Calculated properties

DFT-r2SCAN run on tetragonal Co-Pt compound Co₈Pt in I4/mmm finished: B_0 = 201 GPa